Crystal & Symmetry & Functional & Result \\
\hline
Ca2CdO3 & Immm & MACE-MPA-0 (machine-learned potential) & unit-cell volume 178.7 Å³; number of atoms in the cell 12 \\
ZnAlSbTe & Pmn2_1 & r²SCAN+rVV10 & volume of the unit cell (Z = 2) 229.2 Å³; volume per atom 28.65 Å³ \\
InGa4Al3Sb8 & Pm & PET-OMat-S (machine-learned potential) & cell volume V 494.1 Å³; number of formula units Z 1 \\
Cs2HfCl4Br2 & C2/m & DFT (PBEsol) & unit cell volume 571.7 Å³; number of formula units Z 2 \\
NbSiC2 & P-4m2 & DFT (PBE) & unit cell volume 49.91 Å³; number of formula units Z 1 \\
K2LiRhF6 & Fm-3m & DFT (r2SCAN) & cell volume 513.9 Å³; number of atoms in the cell 40 \\
Cu3NiAl4 & P4/mmm & optB88-vdW & unit cell volume 103.5 Å³; number of atoms in the cell 8 \\
Sc2InGaO6 & R3 & DFT (PBEsol) & unit cell volume (hexagonal axes) 341.5 Å³; number of formula units Z 3 \\
CaB3O5(OH) & Pna2_1 & DFT (r2SCAN) & volume of the unit cell (44 atoms) 411.0 Å³ \\
CoCO3 (cobalt carbonate) & R-3c & vdW-DF2 & cell volume V (hexagonal axes) 300.6 Å³; number of formula units Z 6; volume per atom 10.02 Å³ \\
Zr3Se2Te4 & P-3m1 & optB88-vdW & unit cell volume 268.1 Å³; number of formula units Z 1 \\
GaAlB2As4 & Cm & DFT (PBEsol) & unit cell volume (16 atoms) 283.8 Å³ \\
In2Ge2O7 (indium germanate) & Fd-3m & DFT (PBE) & unit cell volume (Z = 8) 959.8 Å³ \\
Na2BaGeTe4 & I-42m & hybrid DFT (HSE06) & unit cell volume 528.2 Å³; number of formula units Z 2 \\
B2 AgCd & - & PET-OMAD-S (machine-learned potential) & cell volume (Z = 1) 36.21 Å³; volume per atom 18.10 Å³ \\
InAl2N3 & Cm & PET-OMAD-S (machine-learned potential) & unit cell volume (24 atoms) 287.3 Å³ \\
FeC6Si2N6 & P-3m1 & r²SCAN+rVV10 & unit cell volume 226.2 Å³; number of atoms in the cell 15 \\
Ge2BiSb3Te8 & C222 & DFT (PBE) & cell volume V (Z = 2) 917.9 Å³ \\
LaPt5Ge3 & Cmc21 & DFT (PBEsol) & unit cell volume (36 atoms) 651.6 Å³ \\
CdBe5Se6 & P-4m2 & hybrid DFT (HSE06) & volume of the conventional unit cell (24 atoms) 449.8 Å³ \\
CuCoNiAl3 & P3m1 & PET-OMat-S (machine-learned potential) & conventional cell volume (Z = 1) 73.54 Å³ \\
SiH4 (silane) & I-43m & optPBE-vdW & volume of the conventional unit cell (Z = 2) 140.7 Å³; volume per atom 14.07 Å³ \\
AgNiIn & I4mm & DFT (PBEsol) & conventional cell volume 94.21 Å³; number of atoms in the cell 6 \\
Cs2Rb2AuI2Cl & P2/m & DFT (PBEsol) & unit cell volume (8 atoms) 368.9 Å³ \\